DFT results

| Crystal | Symmetry | Theory | Result |
|---|---|---|---|
| Hf5Ga2C3 | R-3m, #166 | the Boltzmann equation for a metal (on r²SCAN's electron-phonon coupling, with PBEsol's spin-orbit correction) | mean free path of electrons at 300 K in r2SCAN, with any correction for spin-orbit coupling 10.4 nm; phonon-limited resistivity at 300 K in r2SCAN, with any correction for spin-orbit coupling 21.76 μΩ cm; resistivity at 300 K of a square wire 8 nm wide in r2SCAN, with any correction for spin-orbit coupling 26.9 μΩ cm; Drude lifetime of the electrons at 300 K 14.72 fs; ratio of the highest to the lowest resistivity by direction in r2SCAN, with any correction for spin-orbit coupling 6.82; phonon-limited resistivity at 300 K along the best direction in r2SCAN, with any correction for spin-orbit coupling 15.57 μΩ cm |
| Zr6ZnSn | Pm-3, #200 | the Boltzmann equation for a metal (on r²SCAN's electron-phonon coupling, with PBEsol's spin-orbit correction) | mean free path of electrons at 300 K in r2SCAN, with any correction for spin-orbit coupling 2.4 nm; phonon-limited resistivity at 300 K in r2SCAN, with any correction for spin-orbit coupling 71.43 μΩ cm; resistivity at 300 K of a square wire 8 nm wide in r2SCAN, with any correction for spin-orbit coupling 89.5 μΩ cm; Drude lifetime of the electrons at 300 K 6.03 fs; ratio of the highest to the lowest resistivity by direction in r2SCAN, with any correction for spin-orbit coupling 1.00; phonon-limited resistivity at 300 K along the best direction in r2SCAN, with any correction for spin-orbit coupling 71.43 μΩ cm |
| Y6N5F | C2/m, #12 | phonons alone in r²SCAN, at 300 K | mean free path of electrons at 300 K in r2SCAN, with any correction for spin-orbit coupling 10.5 nm; phonon-limited resistivity at 300 K 18.44 μΩ cm |
| Hf6Al7 | R-3m | the Boltzmann equation for a metal (on r²SCAN's electron-phonon coupling, with PBEsol's spin-orbit correction) | mean free path of electrons at 300 K in r2SCAN, with any correction for spin-orbit coupling 7.7 nm; phonon-limited resistivity at 300 K 47.73 μΩ cm; resistivity at 300 K of a square wire 8 nm wide in r2SCAN, with any correction for spin-orbit coupling 69.1 μΩ cm; Drude lifetime of the electrons at 300 K in r2SCAN, with any correction for spin-orbit coupling 19.4 fs; ratio of the highest to the lowest resistivity by direction in r2SCAN, with any correction for spin-orbit coupling 1.42; phonon-limited resistivity at 300 K along the best direction in r2SCAN, with any correction for spin-orbit coupling 38.31 μΩ cm |